Simulation summary

Calculations on the SiGe (Ge content 68.75%)/Si0.53125Ge0.34375Sn0.125 heterojunction grown on Ge(001) with HSE06 + SOC yield a theoretical bandgap of Si0.3125Ge0.6875 of 0.753 eV.
Calculations on the H(i)× defect in MoS8TiW2 [Pmm2, no. 25] (supercell size: 24 atoms) with DFT-LDA yield a density of states within about 0.4 eV of the Fermi energy of 0.216 states/eV per atom.
Calculations on Fm-3m Cu(100)/Pm-3m LaAlO3(100) with r2SCAN+rVV10 yield a smallest cross-interface atomic separation of 2.12 Å and an interface dipole Δ of 1.62 eV.
With r2SCAN + SOC, we obtain for n-type conduction in AuGeNd [P6_3mc, no. 186] (remark: The undoped crystal's own electrons and holes change the coefficient by 10 μV/K or more up to 10²¹ per cm³ at 300 K, up to 10²¹ at 600 K and up to 10²¹ at 900 K, and the second set's often at heavier doping and lower temperature too. Those values hang on the overlap, and on giving electrons and holes the same relaxation time. r2SCAN can close a real gap) a largest ratio of power factor to scattering time at 300 K of 1.5 ×10¹⁰ W/(m K² s), a largest ratio of power factor to scattering time at 600 K of 5.1 ×10¹⁰ W/(m K² s) and a largest ratio of power factor to scattering time at 900 K of 7.4 ×10¹⁰ W/(m K² s).
Calculations on α-iron sesquioxide [R-3c, no. 167] with RPBE yield a compression modulus of 160 GPa. Experiment gives it a bulk modulus of 225 GPa (hematite, isothermal).
With DFT (PBEsol), we obtain for AsGa3N3Sb [P3m1, no. 156] a volume per atom of 15.8 Å3/atom.
With r2SCAN+rVV10, we obtain for fcc argon (2 GPa) a theoretical bandgap of 9.90 eV. Experiment gives Ar (solid, Fm-3m) at ambient pressure a band gap of 14.16 eV.
Calculations on Sc5Mg2Ni2Cu [P4/mbm] with r2SCAN meta-GGA yield a real part of the dielectric constant at a wavelength of 633 nm of -4.3 and an imaginary permittivity ε″ at 633 nm of 14.
With r2SCAN+rVV10, we obtain for LaCeH2I4 [P-6m2] an on-site magnetic moment m_Ce of 0.95 μ_B.
Calculations on Co6HfSi6 [P6/mmm, no. 191] with r2SCAN meta-GGA yield a 11 component of the elastic stiffness tensor in Voigt notation of 390 GPa, a 12 component of the elastic stiffness tensor in Voigt notation of 103 GPa, a 13 component of the elastic stiffness tensor in Voigt notation of 127 GPa, a 33 component of the elastic stiffness tensor in Voigt notation of 530 GPa and a 44 component of the elastic stiffness tensor in Voigt notation of 129 GPa.
Calculations on CCsEr6I12 [R-3, no. 148] (evaluated at temperature T = 300 K) with r2SCAN+rVV10 yield a κph ∥ a of 0.50 W/(m·K), a lattice thermal conductivity along the b axis of 0.50 W/(m·K) and a κL,c of 0.61 W/(m·K).
Calculations on Cs3RbNa2P2 [P3m1] with r2SCAN meta-GGA yield a theoretical bandgap of 0.70 eV.
With r2SCAN meta-GGA, we obtain for ordered Sc3Se0.5S1.5 [P2_1/m, no. 11] an electric field gradient Vzz at Se of 6.02 ×10²¹ V/m² and a (Vxx − Vyy)/Vzz at the Se site of 0.55.
Calculations on Br2ClTl [Pnna, no. 52] with r2SCAN+rVV10 yield a number of electrons in occupied 6s states per Tl atom of 1.1, a DOS-weighted average of E − E_VBM over occupied Tl 6s states of -5.61 eV, a number of electrons in occupied 6p states per Tl atom of 1.4, a number of electrons in occupied 4p states per Br atom of 5.2, a DOS-weighted average of E − E_VBM over occupied Br 4p states of -1.27 eV and a number of electrons in occupied 3p states per Cl atom of 5.4.
With r2SCAN meta-GGA, we obtain for NiP4Ru [P2/m, no. 10] a shortest P–P bond length of 2.19 Å, a nearest-neighbour bond length d(Ni–P) of 2.26 Å and a nearest-neighbour bond length d(Ru–P) of 2.34 Å.
Calculations on the v(Se) defect in AlGaSe6Zn3 [R3, no. 146] (3a site at (0, 0, 0.29)) with DD-RSH-CAM (remark: further charges may be stable) yield a transition level ε(+2/0) measured from the VBM of 1.70 eV, a transition level ε(+2/0) measured down from the CBM of 1.43 eV, a transition level ε(0/-2) measured from the VBM of 2.63 eV and a transition level ε(0/-2) measured down from the CBM of 0.49 eV.